Simulation summary

crystal  symmetry  system  theory  result
rhombohedral BaTiO3  R3m  Ni on Ba's site  r2SCAN with HSE06 band edges  transition level ε(2+/+) measured down from the CBM 3.20 eV; transition level ε(+/0) measured from the VBM 1.86 eV; transition level ε(+/0) measured down from the CBM 2.10 eV; transition level ε(0/-) measured from the VBM 3.04 eV; transition level ε(0/-) measured down from the CBM 0.92 eV
InGaN2  I-42d  Fe on Ga's site  r2SCAN with HSE06 band edges  transition level ε(3+/2+) measured down from the CBM 1.42 eV; transition level ε(2+/+) measured from the VBM 0.38 eV; transition level ε(2+/+) measured down from the CBM 1.11 eV; transition level ε(+/0) measured from the VBM 0.63 eV; transition level ε(+/0) measured down from the CBM 0.86 eV
α-ZnP2O6  -  O-site C, 8f site at (0.15, 0.26, 0.19)  r2SCAN with HSE06 band edges  transition level ε(2+/+) measured down from the CBM 5.11 eV; transition level ε(-/2-) measured from the VBM 3.97 eV
kesterite-type SnZnCu2S4  -  Sn-site vanadium  DD-RSH-CAM  transition level ε(0/-) measured down from the CBM 1.36 eV